DFT results

Task: estimate the DFT (r2SCAN) result for the (001) surface of Fe3NiAl4 in P4/mmm (ending in Al over Fe, Al, Fe, Al and Fe and, on the other side, ending in Ni over Al).
Answer: mean surface excess energy per unit area 2.65 J m-2 and isotropic part of the mean tensile surface stress 2.6 N/m

Task: estimate the DFT (r2SCAN) result for hexagonal Zr₆IrSn₂ in #189.
Answer: second-order elastic constant C11 188 GPa, second-order elastic constant C12 79.8 GPa, second-order elastic constant C13 95.7 GPa, second-order elastic constant C33 152 GPa and second-order elastic constant C44 73.1 GPa

Task: estimate the r2SCAN+rVV10 result for the (001) facet of orthorhombic PbYCuS₃ in #62.
Answer: surface ionization energy 4.34 eV

Task: estimate the DFT (r2SCAN) result for tetragonal RhAlCu₆ in #123 (remark: doubtful).
Answer: DOS within ~0.2 eV of EF 0.260 states/eV per atom

Task: estimate the r2SCAN with HSE06 band edges result for Cl on O's site in MgSeO4 in Cmcm (site 8f at 0 0.24 0.04).
Answer: no-phonon line energy for hole trapping by the defect in charge state 0 2.67 eV, relaxation energy for hole capture in charge state 0 1.76 eV, mean energy of the phonons coupled to hole capture by a centre of charge 0 39 meV, HR factor S, lower limit (h⁺ capture, charge state 0) 45.4, classical hole capture barrier from the configuration coordinate diagram (initial charge 0) 0.12 eV and peak photon energy emitted if hole capture by the 0 charge state is radiative 0.91 eV

Q: What does DFT (r2SCAN) give for LaAuAl in Pnma (remark: metallic, and in good metals electrons carry most of the heat)?
A: The bulk/shear modulus ratio is 2.94, the longitudinal wave speed cL is 3.37 km/s, the shear wave velocity is 1.63 km/s, the mean sound velocity vm is 1.83 km/s, the Debye temperature (ΘD) is 192 K and the minimum lattice thermal conductivity is 0.45 W/m·K.

Task: estimate the r2SCAN with HSE06 band edges result for a Wᵢ center in orthorhombic Si₂(CN₂)N₂ in #41 (remark: further charges may be stable).
Answer: (+3/+2) triple donor level below the conduction band 5.42 eV, (+2/+1) double donor level above the valence band 1.09 eV, (+2/+1) double donor level below the conduction band 4.68 eV, (+1/0) donor level above the valence band 1.92 eV and (+1/0) donor level below the conduction band 3.85 eV

Task: estimate the PBE0 result for TiNiSb in F-43m (remark: in its own antiferromagnetic order).
Answer: net spin moment 0.00 μ_B/atom